* TiHSeCl in R3m: r2SCAN+rVV10 shifted to the HSE06 gap computed optical absorption onset relative to Eg 0.28 eV, E_onset (direct absorption, α = 10/μm) 2.31 eV, linear absorption coefficient (direct transitions, 589 nm) 0.00 per μm, ideal solar conversion efficiency of a 0.5 micron thick PV cell without phonon-assisted absorption 14.5 %
* H₂PoSr₂ in I4/mmm, No. 139: r2SCAN shifted to the HSE06 gap + spin-orbit coupling computed optical absorption onset relative to Eg 0.53 eV, E_onset (direct absorption, α = 10/μm) 2.93 eV, linear absorption coefficient (direct transitions, 589 nm) 2.4 per μm, ideal solar conversion efficiency of a 0.5 micron thick PV cell without phonon-assisted absorption 16.7 %
* AgCs₂O₄Pt in Amm2, No. 38: r2SCAN shifted to the HSE06 gap computed optical absorption onset relative to Eg 0.08 eV, E_onset (direct absorption, α = 10/μm) 2.09 eV, ideal solar conversion efficiency of a 0.5 micron thick PV cell without phonon-assisted absorption 20.3 %
* HgRb₆S₄ in P6₃mc, No. 186: r2SCAN+rVV10 shifted to the HSE06 gap computed optical absorption onset relative to Eg 0.06 eV, E_onset (direct absorption, α = 10/μm) 3.27 eV, linear absorption coefficient (direct transitions, 589 nm) 0.00 per μm, ideal solar conversion efficiency of a 0.5 micron thick PV cell without phonon-assisted absorption 10.5 %
* BBa₃N₃ in P4/mmm, No. 123: r2SCAN shifted to the HSE06 gap computed optical absorption onset relative to Eg 0.06 eV, E_onset (direct absorption, α = 10/μm) 3.06 eV, linear absorption coefficient (direct transitions, 589 nm) 3.4 per μm, ideal solar conversion efficiency of a 0.5 micron thick PV cell without phonon-assisted absorption 30.1 %
* CdO₂Rb₂ in Pbcn, No. 60: r2SCAN shifted to the HSE06 gap computed optical absorption onset relative to Eg 0.11 eV, E_onset (direct absorption, α = 10/μm) 3.71 eV, linear absorption coefficient (direct transitions, 589 nm) 0.00 per μm, ideal solar conversion efficiency of a 0.5 micron thick PV cell without phonon-assisted absorption 7.2 %
* Rb3HgNp2O9 in P-3m1: r2SCAN shifted to the HSE06 gap computed optical absorption onset relative to Eg 1.02 eV, E_onset (direct absorption, α = 10/μm) 3.67 eV, linear absorption coefficient (direct transitions, 589 nm) 0.00 per μm, ideal solar conversion efficiency of a 0.5 micron thick PV cell without phonon-assisted absorption 1.7 %
* Br₃NbS in C2/c, No. 15: r2SCAN+rVV10 shifted to the HSE06 gap computed optical absorption onset relative to Eg 0.22 eV, E_onset (direct absorption, α = 10/μm) 3.03 eV, linear absorption coefficient (direct transitions, 589 nm) 2.8 per μm, ideal solar conversion efficiency of a 0.5 micron thick PV cell without phonon-assisted absorption 14.3 %
* AgBi₂ClSe₃ in P2₁/m, No. 11: r2SCAN shifted to the HSE06 gap + spin-orbit coupling computed optical absorption onset relative to Eg 0.24 eV, E_onset (direct absorption, α = 10/μm) 1.52 eV, linear absorption coefficient (direct transitions, 589 nm) 34 per μm, ideal solar conversion efficiency of a 0.5 micron thick PV cell without phonon-assisted absorption 23.0 %
* As₂Ba₆Cl₃Rh in C2/m, No. 12: r2SCAN+rVV10 shifted to the HSE06 gap computed optical absorption onset relative to Eg 0.03 eV, E_onset (direct absorption, α = 10/μm) 2.14 eV, linear absorption coefficient (direct transitions, 589 nm) 4.9 per μm, ideal solar conversion efficiency of a 0.5 micron thick PV cell without phonon-assisted absorption 21.5 %
* AuCrTe₂ in R-3m, No. 166: r2SCAN+rVV10 shifted to the HSE06 gap computed optical absorption onset relative to Eg 1.20 eV, E_onset (direct absorption, α = 10/μm) 1.74 eV, linear absorption coefficient (direct transitions, 589 nm) 13 per μm, ideal solar conversion efficiency of a 0.5 micron thick PV cell without phonon-assisted absorption 3.9 %
* LiZn4As3 in R-3m: r2SCAN shifted to the HSE06 gap computed optical absorption onset relative to Eg 1.05 eV, E_onset (direct absorption, α = 10/μm) 1.96 eV, linear absorption coefficient (direct transitions, 589 nm) 18 per μm, ideal solar conversion efficiency of a 0.5 micron thick PV cell without phonon-assisted absorption 12.1 %
* O₁₁P₃RuSi in R-3c, No. 167: r2SCAN shifted to the HSE06 gap computed optical absorption onset relative to Eg 0.05 eV, E_onset (direct absorption, α = 10/μm) 5.41 eV, linear absorption coefficient (direct transitions, 589 nm) 0.00 per μm, ideal solar conversion efficiency of a 0.5 micron thick PV cell without phonon-assisted absorption 5.5 %
* ClI₄Tl₅ in I4, No. 79: r2SCAN+rVV10 shifted to the HSE06 gap computed optical absorption onset relative to Eg 0.06 eV, E_onset (direct absorption, α = 10/μm) 3.49 eV, linear absorption coefficient (direct transitions, 589 nm) 0.00 per μm, ideal solar conversion efficiency of a 0.5 micron thick PV cell without phonon-assisted absorption 7.5 %
* RbAgAuCl6 in P1: r2SCAN+rVV10 shifted to the HSE06 gap computed optical absorption onset relative to Eg 0.11 eV, E_onset (direct absorption, α = 10/μm) 1.66 eV, linear absorption coefficient (direct transitions, 589 nm) 1.1 per μm, ideal solar conversion efficiency of a 0.5 micron thick PV cell without phonon-assisted absorption 17.1 %
* Mn₂O₅V in C2/c, No. 15: r2SCAN+U shifted to the HSE06 gap computed optical absorption onset relative to Eg 0.13 eV, E_onset (direct absorption, α = 10/μm) 2.05 eV, ideal solar conversion efficiency of a 0.5 micron thick PV cell without phonon-assisted absorption 21.1 %
* CoIr₃Na₄S₈ in R-3m, No. 166: r2SCAN shifted to the HSE06 gap computed optical absorption onset relative to Eg 0.04 eV, E_onset (direct absorption, α = 10/μm) 2.41 eV, linear absorption coefficient (direct transitions, 589 nm) 6.4 per μm, ideal solar conversion efficiency of a 0.5 micron thick PV cell without phonon-assisted absorption 26.9 %
* RbScTe₂ in P6₃/mmc, No. 194: r2SCAN shifted to the HSE06 gap + spin-orbit coupling computed optical absorption onset relative to Eg 0.67 eV, E_onset (direct absorption, α = 10/μm) 2.33 eV, linear absorption coefficient (direct transitions, 589 nm) 4.6 per μm, ideal solar conversion efficiency of a 0.5 micron thick PV cell without phonon-assisted absorption 13.5 %
* La₃O₆V in Cmc2₁, No. 36: r2SCAN+U shifted to the HSE06 gap computed optical absorption onset relative to Eg 0.23 eV, E_onset (direct absorption, α = 10/μm) 6.03 eV, linear absorption coefficient (direct transitions, 589 nm) 0.00 per μm, ideal solar conversion efficiency of a 0.5 micron thick PV cell without phonon-assisted absorption 5.9 %
* Cl₅KPu in C2/c, No. 15: r2SCAN+rVV10 shifted to the HSE06 gap computed optical absorption onset relative to Eg 0.18 eV, E_onset (direct absorption, α = 10/μm) 4.02 eV, linear absorption coefficient (direct transitions, 589 nm) 0.00 per μm, ideal solar conversion efficiency of a 0.5 micron thick PV cell without phonon-assisted absorption 7.6 %
* Ag2RuF6 in P4/mnc: r2SCAN shifted to the HSE06 gap computed optical absorption onset relative to Eg 0.64 eV, E_onset (direct absorption, α = 10/μm) 3.22 eV, linear absorption coefficient (direct transitions, 589 nm) 0.00 per μm, ideal solar conversion efficiency of a 0.5 micron thick PV cell without phonon-assisted absorption 2.8 %
* ScTeBr in Pmmn: r2SCAN+rVV10 shifted to the HSE06 gap computed optical absorption onset relative to Eg 0.54 eV, E_onset (direct absorption, α = 10/μm) 2.60 eV, linear absorption coefficient (direct transitions, 589 nm) 6.9 per μm, ideal solar conversion efficiency of a 0.5 micron thick PV cell without phonon-assisted absorption 17.9 %
* AlAuLa₂Se₅ in Cmc2₁, No. 36: r2SCAN+rVV10 shifted to the HSE06 gap computed optical absorption onset relative to Eg 0.12 eV, E_onset (direct absorption, α = 10/μm) 2.62 eV, linear absorption coefficient (direct transitions, 589 nm) 1.5 per μm, ideal solar conversion efficiency of a 0.5 micron thick PV cell without phonon-assisted absorption 22.0 %
* Cd₂SeTe in I-42d, No. 122: r2SCAN+rVV10 shifted to the HSE06 gap computed optical absorption onset relative to Eg 0.06 eV, E_onset (direct absorption, α = 10/μm) 2.81 eV, linear absorption coefficient (direct transitions, 589 nm) 5.4 per μm, ideal solar conversion efficiency of a 0.5 micron thick PV cell without phonon-assisted absorption 29.9 %
* I₆O₁₈Rb₂Rh in R-3, No. 148: r2SCAN shifted to the HSE06 gap computed optical absorption onset relative to Eg 0.01 eV, E_onset (direct absorption, α = 10/μm) 2.96 eV, linear absorption coefficient (direct transitions, 589 nm) 0.013 per μm, ideal solar conversion efficiency of a 0.5 micron thick PV cell without phonon-assisted absorption 11.9 %
* CsFeNaO₃ in Cmcm, No. 63: r2SCAN+U shifted to the HSE06 gap computed optical absorption onset relative to Eg 0.00 eV, E_onset (direct absorption, α = 10/μm) 2.17 eV, ideal solar conversion efficiency of a 0.5 micron thick PV cell without phonon-assisted absorption 27.5 %
* Cr₃MoNa₃O₈ in C2/m, No. 12: r2SCAN+U shifted to the HSE06 gap computed optical absorption onset relative to Eg 0.84 eV, E_onset (direct absorption, α = 10/μm) 3.39 eV, linear absorption coefficient (direct transitions, 589 nm) 0.071 per μm, ideal solar conversion efficiency of a 0.5 micron thick PV cell without phonon-assisted absorption 7.7 %
* Cl₂Cs₂F₄Ir in I4/mmm, No. 139: r2SCAN+rVV10 shifted to the HSE06 gap computed optical absorption onset relative to Eg 3.13 eV, E_onset (direct absorption, α = 10/μm) 5.78 eV, linear absorption coefficient (direct transitions, 589 nm) 0.30 per μm, ideal solar conversion efficiency of a 0.5 micron thick PV cell without phonon-assisted absorption 3.1 %
* GaHNaSb in P3m1, No. 156: r2SCAN shifted to the HSE06 gap computed optical absorption onset relative to Eg 0.39 eV, linear absorption coefficient (direct transitions, 589 nm) 4.1 per μm, ideal solar conversion efficiency of a 0.5 micron thick PV cell without phonon-assisted absorption 19.4 %
* Ag₂CaF₈Ga in P2/m, No. 10: r2SCAN shifted to the HSE06 gap computed optical absorption onset relative to Eg 0.03 eV, E_onset (direct absorption, α = 10/μm) 1.00 eV
* PbHg2S2I2 in P4/mbm: r2SCAN shifted to the HSE06 gap + spin-orbit coupling computed optical absorption onset relative to Eg 0.32 eV, E_onset (direct absorption, α = 10/μm) 2.68 eV, linear absorption coefficient (direct transitions, 589 nm) 0.39 per μm, ideal solar conversion efficiency of a 0.5 micron thick PV cell without phonon-assisted absorption 16.3 %
* Ag₂Bi₂NaRb₃ in Pm, No. 6: r2SCAN shifted to the HSE06 gap + spin-orbit coupling computed optical absorption onset relative to Eg 0.32 eV, E_onset (direct absorption, α = 10/μm) 1.61 eV, linear absorption coefficient (direct transitions, 589 nm) 30 per μm, ideal solar conversion efficiency of a 0.5 micron thick PV cell without phonon-assisted absorption 21.9 %